[vdW-DF2] SiCl3 [R-3]: C33 = 25.95 GPa, C44 = 1.97 GPa, polycrystalline Poisson's ratio ν (Hill average) = 0.320
[DFT-r2SCAN] behierite (BO4Ta): C33 = 668.7 GPa, C44 = 169.8 GPa, polycrystalline Poisson's ratio ν (Hill average) = 0.260, v_L (polycrystal) = 8.139 km s⁻¹, polycrystalline transverse sound velocity = 4.635 km s⁻¹, Debye temperature from elastic constants = 740.6 K
[DFT-PBEsol] Ca3Mg [P63/mmc, no. 194]: C33 = 48.85 GPa, C44 = 4.27 GPa, largest normal-mode wavenumber at the simulation cell's Brillouin-zone center = 189.6 cm⁻¹, ΔE_mix vs. P63/mmc Mg and P63/mmc Ca = -16.55 meV per atom, polycrystalline Poisson's ratio ν (Hill average) = 0.348, v_L (polycrystal) = 4.215 km s⁻¹
[BEEF-vdW] Ag2InSc3 [P4/mmm, no. 123]: C33 = 86.88 GPa, C44 = 49.48 GPa, polycrystalline Poisson's ratio ν (Hill average) = 0.312, v_L (polycrystal) = 4.299 km s⁻¹, polycrystalline transverse sound velocity = 2.248 km s⁻¹, Debye temperature from elastic constants = 269.5 K
[DFT-PBEsol] Hg2Mg4SeTe5 [P3m1, no. 156]: C33 = 62.49 GPa, C44 = 11.09 GPa, polycrystalline Poisson's ratio ν (Hill average) = 0.353, v_L (polycrystal) = 3.306 km s⁻¹, polycrystalline transverse sound velocity = 1.575 km s⁻¹, Debye temperature from elastic constants = 165.2 K
[DFT-PBEsol] ScNiSn [P63mc]: C33 = 111.0 GPa, C44 = 61.02 GPa, ħω_p (directional average) = 4.089 eV, intraband plasma frequency ω_p (E ∥ ab) = 3.656 eV, bare c-axis plasma frequency ω_p,c = 4.839 eV, direction-averaged ρλ = 11.51 10⁻¹⁶ Ω m²
[DFT-r2SCAN] P4Sc5Se [R-3m, no. 166]: C33 = 171.6 GPa, C44 = 78.52 GPa, polycrystalline Poisson's ratio ν (Hill average) = 0.217, v_L (polycrystal) = 7.161 km s⁻¹, polycrystalline transverse sound velocity = 4.304 km s⁻¹, Debye temperature from elastic constants = 530.0 K
[DFT-HSE06] As2CaCoRu [I-4m2, no. 119] (remark: doubtful: it relaxed to a cell whose proportions differ from the given one's by over 8%): C33 = 126.2 GPa, C44 = 64.57 GPa, polycrystalline Poisson's ratio ν (Hill average) = 0.240, v_L (polycrystal) = 5.344 km s⁻¹, polycrystalline transverse sound velocity = 3.126 km s⁻¹, Debye temperature from elastic constants = 403.4 K
[DFT-PBEsol] AgGa2Zr [P4/mmm, no. 123]: C33 = 178.6 GPa, C44 = 68.52 GPa, polycrystalline Poisson's ratio ν (Hill average) = 0.290, v_L (polycrystal) = 4.864 km s⁻¹, polycrystalline transverse sound velocity = 2.646 km s⁻¹, Debye temperature from elastic constants = 341.2 K
[DFT-PBEsol] FLi2O2Sc [P-3m1, no. 164]: C33 = 145.9 GPa, C44 = 42.05 GPa, polycrystalline Poisson's ratio ν (Hill average) = 0.244, v_L (polycrystal) = 7.492 km s⁻¹, polycrystalline transverse sound velocity = 4.361 km s⁻¹, Debye temperature from elastic constants = 678.6 K
[DFT-HSE06] CsMgN3O6 [R3, no. 146]: C33 = 59.82 GPa, C44 = 12.63 GPa, polycrystalline Poisson's ratio ν (Hill average) = 0.273, v_L (polycrystal) = 3.881 km s⁻¹, polycrystalline transverse sound velocity = 2.169 km s⁻¹, Debye temperature from elastic constants = 297.6 K
[revPBE] CsCl-type nickel monoaluminide: C33 = 199 GPa, C44 = 113 GPa, C66 = 113 GPa; vs observed: C44 112 GPa (B2, single crystal, 298 K)
[DFT-PBEsol] AgBiPb [P63mc, no. 186]: C33 = 51.70 GPa, C44 = 22.43 GPa, polycrystalline Poisson's ratio ν (Hill average) = 0.389, v_L (polycrystal) = 2.547 km s⁻¹, polycrystalline transverse sound velocity = 1.088 km s⁻¹, Debye temperature from elastic constants = 121.7 K
[DFT-r2SCAN] ScSH [P-6m2]: C33 = 251.4 GPa, C44 = 81.80 GPa, polycrystalline Poisson's ratio ν (Hill average) = 0.190, v_L (polycrystal) = 8.138 km s⁻¹, polycrystalline transverse sound velocity = 5.035 km s⁻¹, Debye temperature from elastic constants = 712.1 K
[DFT-PBEsol] CuAu-ordered CuAlSe2 [P-4m2]: C33 = 96.65 GPa, C44 = 37.75 GPa, polycrystalline Poisson's ratio ν (Hill average) = 0.330, v_L (polycrystal) = 4.803 km s⁻¹, polycrystalline transverse sound velocity = 2.420 km s⁻¹, Debye temperature from elastic constants = 291.4 K
[DFT-r2SCAN] Ca3O6S [R-3, no. 148], in the Ca3SeO6 lattice: C33 = 210.8 GPa, C44 = 42.69 GPa, polycrystalline Poisson's ratio ν (Hill average) = 0.271, v_L (polycrystal) = 6.781 km s⁻¹, polycrystalline transverse sound velocity = 3.799 km s⁻¹, Debye temperature from elastic constants = 545.9 K